DFT results

tetragonal zirconia (P4₂/nmc), substitutional cobalt on the zirconium site (Co_Zr), defect formation energy minimized over growth conditions; r2SCAN with HSE06 band edges (remark: further charges may be stable); formation energy with Fermi level in mid gap: 0.97 eV
orthorhombic Ni₄ZnO₆ (Cmcm); r2SCAN+U; plasma frequency: 1.30 eV; rms Fermi velocity: 1.70 ×10⁵ m/s; resistivity times mean free path: 53.7 ×10⁻¹⁶ Ω m²; lowest plasma frequency: 0.89 eV; highest plasma frequency: 1.80 eV; resistivity times mean free path along best axis: 31.2 ×10⁻¹⁶ Ω m²
monoclinic Ta₃Sc₂Ge₄ (P2₁/c); r²SCAN; resistivity times mean free path along worst axis: 31.3 ×10⁻¹⁶ Ω m²
monoclinic Nb₃CuO₈ (P2₁/c); r²SCAN; bulk modulus: 141 GPa
HfSe2S (P21/m), (10-2) surface; r2SCAN+rVV10; surface energy: 0.3 J/m²
hexagonal MoMgN₂ (P6₃/mmc); r²SCAN; calculated smallest direct gap: 1.771 eV
Ga8As7P (F-43m); r²SCAN; electron effective mass: 0.07 electron masses
rhombohedral ScRbTe₂ (R3̄m); mBJ; electron effective mass: 0.79 electron masses
orthorhombic Ga₂NiZr (Cmcm); r²SCAN; quadrupole coupling size (Ni): 13.6 MHz; highest NQR line (Ni): 7.09 MHz; field gradient Vzz (Ga): 4.71 ×10²¹ V/m²; field gradient's asymmetry (Ga): 0.23; quadrupole coupling size (Ga): 19.5 MHz; highest NQR line (Ga): 9.82 MHz
rhombohedral LuTlS₂ (R3̄m); HSE06 + spin-orbit coupling; undoped Seebeck coefficient with scattering by density of states (900 K): 821 μV/K
orthorhombic boron nitride (Fmm2); r2SCAN+rVV10; electron effective mass: 0.47 electron masses
monoclinic Au₂Ag₆Se₃S (C2); HSE06; calculated least direct gap: 0.91 eV; calculated band gap with spin-orbit coupling: 0.92 eV; calculated least direct gap with spin-orbit coupling: 0.92 eV
Na2BaSiSe4 (I-42m); r²SCAN; electron effective mass: 0.45 electron masses
monoclinic Pd₂Hf₃Si₄ (C2/m); r²SCAN; permittivity at 633 nm (ε1): 2.5; permittivity at 633 nm (ε2): 21
orthorhombic ZnMgS₂ (Pmc2₁), zinc vacancy defect (Vac_Zn), defect formation energy minimized over growth conditions; r2SCAN with HSE06 band edges (remark: further charges may be stable); formation energy with Fermi level in mid gap: 1.79 eV
monoclinic SrFe₃P₄O₁₄ (P2₁/c); r2SCAN+U; electron density of states mass: 16 m_e; effective density of conduction states at 300 K: 1.7e+21 per cm³; distance to the next conduction band of its spin: 0.19 eV; hole mass: 44 m_e; hole density of states mass: 18 m_e; effective density of valence states at 300 K: 1.9e+21 per cm³
cubic SnZnPdRh (F4̄3m); r²SCAN; reflectance (450 nm): 33 %; reflectance (550 nm): 40 %; reflectance (633 nm): 43 %; reflectance (650 nm): 45 %
cubic SnPd₂Li (Fm3̄m); BEEF-vdW; lowest optical phonon at the zone centre (negative if imaginary): 109.8 cm⁻¹
orthorhombic NpLa₂N₄ (Pbam); r2SCAN shifted to the HSE06 gap; refractive index at long wavelengths: 2.80; electronic permittivity: 7.82; refractive index at 589 nm: 3.03; birefringence at long wavelengths: 0.060; birefringence at 589 nm: 0.106; onset of direct absorption at 1 per μm: 2.73 eV
Heusler GaMnCo₂ (Fm3̄m), (111) face, a half layer of Co termination above Mn; r²SCAN; work function: 4.1 eV
hexagonal BiNa₂Cs₄Sb (P6̄m2); r2SCAN+rVV10; mean Bader basin volume (Cs): 43.8 Å³; mean Bader basin volume (Na): 14.8 Å³; mean Bader basin volume (Bi): 76.5 Å³; mean Bader basin volume (Sb): 74.1 Å³
GaAlSb2 (R3m), Mg on Ga's site; DD-RSH-CAM; transition level above valence band (0/-1): 0.03 eV; transition level below conduction band (0/-1): 1.13 eV
orthorhombic Rh₂Sb (Pnma); r²SCAN; unscreened plasma energy of free electrons: 2.46 eV; least unscreened plasma energy over polarisations: 2.11 eV; sunlight absorbed by an opaque piece: 43 %; daylight through a 10 nm film: 22 %; mean interband ε2 from 800 to 2500 nm: 39
hexagonal SnCuTi (P6₃mc), neutral copper vacancy defect (Vac_Cu), Cu-rich conditions; r²SCAN; unrelaxed formation energy: 0.43 eV; change of net moment: 0.1 μB
triclinic Os₂RaF₁₂ (P1̄); r2SCAN+rVV10; energy above hull: 0.0 meV/atom; cohesive energy: 4.48 eV/atom; density: 6.52 g/cm³; formation energy with spin-orbit coupling: -2.513 eV/atom
Cu2MgTiS4 (I-42m), Li on Mg's site, in the growth that favours it most; r2SCAN with HSE06 band edges; formation energy with Fermi level in mid gap: 0.14 eV
tetragonal Y₂PbO₂ (I4/mmm); r²SCAN; absorption of a small sphere in water (400 to 700 nm): 29 μm²/μm³; absorption of a small sphere in water (700 to 1350 nm): 2.5 μm²/μm³
monoclinic Ta₂FeS₆ (Cm); r2SCAN and r2SCAN+rVV10; electronic permittivity: 11.7; ionic permittivity: 2.56; refractive index: 3.43; birefringence: 1.313; reflectance below the gap: 0.301; electronic polarisability: 30.9 Å³ per formula unit
Ag6AuZn2 (C2/m); r²SCAN; absorption of a small sphere in water (400 to 700 nm): 30 μm²/μm³; absorption of a small sphere in water (700 to 1350 nm): 1.2 μm²/μm³
trigonal Cu₂LaSrSi₂ (P3̄m1); r²SCAN; nearest neighbours (Cu–Si): 2.40 Å; nearest neighbours (La–Si): 3.20 Å; nearest neighbours (Sr–Cu): 3.31 Å
ZrNiSi (Pnma), elements: metals; r²SCAN; energy of the cheapest swap of two unlike atoms: 2.34 eV
Ta2Fe5AlB2 (P4/mbm); r²SCAN; formation energy: -0.3 eV per atom